DFT results

r2SCAN meta-GGA run on Ti3Nb (space group Amm2) finished: free-carrier plasma frequency = 3.85 eV, RMS Fermi velocity = 2.99 ×10⁵ m/s, ρλ = 10.5 ×10⁻¹⁶ Ω m², lowest Drude plasma frequency = 3.02 eV, largest principal value of ωp = 4.84 eV, ρλ product along the best axis = 6.57 ×10⁻¹⁶ Ω m²
r2SCAN with spin–orbit coupling run on Na₃ZnB₅O₁₀ (space group P2₁/c, no. 14) finished: SOC-induced valence-band spin splitting = 0.00 meV, valence-band spin-splitting constant = 0.00 eV Å, conduction-band spin splitting Δc = 0.00 meV, spin-splitting parameter α of the conduction band = 0.00 eV Å
r2SCAN+U+rVV10 shifted to the HSE06 gap run on KCrVBr6 (space group P-31c) finished: refractive index extrapolated to infinite wavelength = 1.95, high-frequency dielectric constant ε∞ = 3.80, 589 nm refractive index = 1.39, long-wavelength birefringence = 0.113, Δn(589 nm) = 0.532, threshold energy for direct absorption of 1 per micrometer = 1.83 eV
r2SCAN+rVV10 run on Hg₂IBr (space group I4mm, no. 107) finished: CBM effective mass = 0.27 m_e
r2SCAN meta-GGA run on NaPdUS₃ (space group Cmcm, no. 63) finished: calculated band gap = 0.53 eV
r2SCAN meta-GGA run on ScIrRh₆ (space group Fm3̄m, no. 225), Zr_Sc defect, 1 in 4 finished: mean density of states in a window of roughly ±0.4 eV centred on EF = 0.874 states/eV per atom
r2SCAN meta-GGA run on GaSc₂N₃ (space group Amm2, no. 38), on the lattice of GaAl2N3 finished: nearest-neighbor distance averaged over all atoms = 1.890 Å, d_avg (Sc site to first-shell neighbours) = 1.959 Å
r2SCAN meta-GGA run on KSrCuF₆ (space group P312, no. 149) finished: energy above hull (E_hull) = 86 meV/atom, cohesive energy Ec = 4.11 eV/atom, ρ = 3.52 g/cm3
r2SCAN+U run on Na₂BaMn(PO₄)₂ (space group P3̄m1, no. 164) finished: avg. Bader vol. (Na) = 8.9 Å^3, avg. Bader vol. (Ba) = 22.6 Å^3, avg. Bader vol. (Mn) = 9.5 Å^3, avg. Bader vol. (P) = 2.8 Å^3, avg. Bader vol. (O) = 15.4 Å^3
r2SCAN+rVV10 run on YB₂ (112̄0) on a cubic GaN (110) substrate finished: minimum distance across the interface d_min = 1.59 Å, interfacial dipole shift = -1.13 eV
GGA-PBEsol run on Nb8Co4SnSb3 (space group Cm), -2.4% biaxial strain in the (100) plane finished: atomic volume = 16.9 A^3/atom
r2SCAN meta-GGA run on Mg2Ag6Zn3 (space group C2/m) finished: ρ = 7.96 g/cm3
r2SCAN+rVV10 run on Ni₂P₂Se₃S₃ (space group P1, no. 1), at 300 K finished: lattice thermal conductivity along the a axis within a single 100 nm grain = 5.2 W/(m·K), intragranular κ_lat along the b axis (grain size 100 nm) = 5.0 W/(m·K), c-axis lattice thermal conductivity of a single 100 nm grain = 1.1 W/(m·K)
r2SCAN+rVV10 run on C18H10FeN6Ni (space group Pnnm) finished: layer exfoliation energy = 27.9 meV/Å², layer exfoliation energy (ΔE_exf) = 36 meV/atom, monolayer ionization energy = 3.79 eV, single-layer electron affinity = 1.97 eV
r2SCAN with independent particles and HSE06's gap, at 589 nm run on rock salt silver bromide (space group Fm3̄m, no. 225), on the r2SCAN structure finished: refractive index (RI) = 2.34, Δn = 0.000 [experiment: refractive index 2.25 (printed as n_e)]
r2SCAN meta-GGA run on CsKZnH₄ (space group Cmcm, no. 63) finished: CBM effective mass = 0.72 m_e
r2SCAN+rVV10 run on TlRaVS₄ (space group P2₁/m, no. 11) finished: atomic volume = 28.3 A^3/atom
r2SCAN meta-GGA run on Y₃MnGaS₇ (space group P6₃, no. 173) finished: averaged Y self-IFC = 113 N/m, averaged Mn self-IFC = 83 N/m, averaged Ga self-IFC = 197 N/m, averaged S self-IFC = 120 N/m
HSE06 hybrid DFT run on 4H-silicon carbide, Sc_Si-V_C associate finished: (0/+) level relative to the valence band maximum = 1.53 eV, (0/+) level's depth below the conduction band minimum = 1.61 eV, (-/0) level relative to the valence band maximum = 2.03 eV, (-/0) level's depth below the conduction band minimum = 1.11 eV, (2-/-) level relative to the valence band maximum = 2.70 eV, (2-/-) level's depth below the conduction band minimum = 0.44 eV
PBEsol+SOC run on Fe₇Ni₂ (space group P3̄m1, no. 164) finished: magnetic moment per atom = 2.14 μB/atom
PBEsol0 run on Sn₄Ge₂S₃Te₃ (space group P3m1, no. 156) finished: calculated lowest direct band-gap energy E_dir = 0.974 eV
r2SCAN meta-GGA run on calcium hexafluorotitanate (space group Fm3̄m, no. 225) finished: energy above hull (E_hull) = 0.0 meV/atom, cohesive energy Ec = 5.42 eV/atom, ρ = 2.40 g/cm3
r2SCAN meta-GGA run on Ni2Ir (space group Cmcm) finished: maximum local magnetic moment = 0.82 μB, net magnetization = 0.65 T, Fermi-level spin polarization magnitude = 39 %, energy of the lowest non-ferromagnetic order relative to the ferromagnetic state = 5 meV per magnetic atom
r2SCAN meta-GGA run on Ru₂FeNiAl₄ (space group P4mm, no. 99) finished: magnetic moment per atom = 0.27 μB/atom
an estimate of Ce³⁺'s light (r2SCAN+U ΔSCF and a learned potential's force constants, scaled to measurement) run on SrCaBN₂Cl (space group R3m, no. 160) finished: predicted energy of the 5d–4f luminescence of Ce³⁺ = 2.35 eV
r2SCAN meta-GGA run on Zr2Au2AlGa (space group P-4m2) finished: CBM effective mass = 0.43 m_e
r2SCAN meta-GGA run on Sc₂Cr₂C₃ (space group C2/m, no. 12) finished: resistivity × MFP, worst axis = 80.9 ×10⁻¹⁶ Ω m²
AK13 run on Zn₅NiO₆ (space group C2/m, no. 12) finished: CBM effective mass = 0.27 m_e
r2SCAN meta-GGA run on Y₁₂Pd₅In (space group Immm, no. 71) finished: free-carrier plasma frequency = 1.61 eV, RMS Fermi velocity = 1.87 ×10⁵ m/s, ρλ = 38.8 ×10⁻¹⁶ Ω m², lowest Drude plasma frequency = 1.44 eV, largest principal value of ωp = 1.83 eV, ρλ product along the best axis = 32.7 ×10⁻¹⁶ Ω m²
HSE06 hybrid DFT run on wurtzite zinc oxide, Li_Zn-V_O associate finished: metastable (0/+) level relative to the valence band maximum = 2.45 eV, metastable (0/+) level's depth below the conduction band minimum = 0.08 eV, metastable (-/0) level relative to the valence band maximum = 1.99 eV, metastable (-/0) level's depth below the conduction band minimum = 0.54 eV
r2SCAN+U and HSE06 run on LuTiO₃ (space group Pnma, no. 62) finished: highest LO frequency of the IR-active modes = 710 cm⁻¹
r2SCAN and r2SCAN+rVV10 run on MgHg₂Se₂S (space group Cmc2₁, no. 36) finished: static dielectric constant = 14.1